Calculated properties

r2SCAN gives Mn2ZrSe4 (P4122) a me* (DOS) of 0.23 mₑ, a conduction band effective density of states Nc at room temperature of 2.7e+18 cm^-3, an energy difference from the first conduction band to the next with the same spin of 0.52 eV, an energy of the opposite-spin conduction band minimum above the CBM of 0.42 eV, a hole eff. mass of 0.91 mₑ and a density-of-states mass md* for holes of 0.63 mₑ. r2SCAN gives SrMg2ZnF8 (Cmmm) a me* (DOS) of 0.55 mₑ, a conduction band effective density of states Nc at room temperature of 1e+19 cm^-3, an energy separation to the next conduction band of 2.78 eV, a hole eff. mass of 6.0 mₑ, a density-of-states mass md* for holes of 11 mₑ and an effective density of states at the valence band edge at room temperature of 9.2e+20 cm^-3. r2SCAN predicts that Tl2Ag2PdO6 (C2/m) has a me* (DOS) of 0.53 mₑ, a conduction band effective density of states Nc at room temperature of 9.6e+18 cm^-3, an energy separation to the next conduction band of 1.35 eV, a hole eff. mass of 2.3 mₑ, a density-of-states mass md* for holes of 3.7 mₑ and an effective density of states at the valence band edge at room temperature of 1.8e+20 cm^-3. r²SCAN+rVV10 predicts that C14H8N2O2 (P21/c) has a me* (DOS) of 7.1 mₑ, a conduction band effective density of states Nc at room temperature of 4.7e+20 cm^-3, an energy separation to the next conduction band of 0.00 eV, a hole eff. mass of 8.4 mₑ, a density-of-states mass md* for holes of 8.6 mₑ and an effective density of states at the valence band edge at room temperature of 6.3e+20 cm^-3. r2SCAN gives LaMg3As3 (Pnma) a me* (DOS) of 0.72 mₑ, a conduction band effective density of states Nc at room temperature of 1.5e+19 cm^-3, an energy separation to the next conduction band of 0.00 eV, a hole eff. mass of 0.55 mₑ, a density-of-states mass md* for holes of 1.1 mₑ and an effective density of states at the valence band edge at room temperature of 2.9e+19 cm^-3. r2SCAN gives CaBe2P2 (P-3m1) a me* (DOS) of 2.7 mₑ, a conduction band effective density of states Nc at room temperature of 1.1e+20 cm^-3, an energy separation to the next conduction band of 1.01 eV, a hole eff. mass of 0.35 mₑ, a density-of-states mass md* for holes of 0.67 mₑ and an effective density of states at the valence band edge at room temperature of 1.4e+19 cm^-3. r2SCAN gives Bi4Nb2O11 (P-1) a me* (DOS) of 3.3 mₑ, a conduction band effective density of states Nc at room temperature of 1.5e+20 cm^-3, an energy separation to the next conduction band of 0.39 eV, a hole eff. mass of 5.3 mₑ, a density-of-states mass md* for holes of 8.4 mₑ and an effective density of states at the valence band edge at room temperature of 6.1e+20 cm^-3. r²SCAN+rVV10 predicts that PdGeTeS2 (C2/m) has a me* (DOS) of 1.3 mₑ, a conduction band effective density of states Nc at room temperature of 3.6e+19 cm^-3, an energy separation to the next conduction band of 0.03 eV, a hole eff. mass of 0.89 mₑ, a density-of-states mass md* for holes of 1.3 mₑ and an effective density of states at the valence band edge at room temperature of 3.7e+19 cm^-3.